DFT results

| Formula | Symmetry | Theory | Result |
|---|---|---|---|
| rhombohedral Ba4CeTh3As8 | R-3m, No. 166 | r2SCAN+rVV10 | volume of the conventional unit cell (hexagonal axes, Z = 3) 1508 Å³; volume per atom 31.42 Å³ |
| orthorhombic H2I3 | Fdd2, No. 43 | r2SCAN+D3(BJ) | volume of the conventional unit cell 1198 Å³; number of atoms in the cell 40; volume per atom 29.94 Å³ |
| monoclinic ThC2 | - | revPBE | volume of the conventional unit cell 190.0 Å³; number of formula units Z 4; volume per atom 15.83 Å³ |
| tetragonal VTaC2 | P4/mmm, No. 123 | optB86b-vdW | volume of the conventional unit cell (Z = 1) 40.75 Å³ |
| ZrAgZn | P-6m2 | r2SCAN-L | volume of the conventional unit cell 53.83 Å³; number of atoms in the cell 3 |
| monoclinic InAlGaAs2P | Cm, No. 8 | r²SCAN | volume of the conventional unit cell (Z = 4) 570.7 Å³; volume per atom 23.78 Å³ |
| GeSbTe3 | R-3 | HSE06+D3 | volume of the conventional unit cell (hexagonal axes, 30 atoms) 908.1 Å³ |
| orthorhombic TaW3Si8 | Pmmm, No. 47 | AM05 | volume of the conventional unit cell 162.7 Å³; number of formula units Z 1 |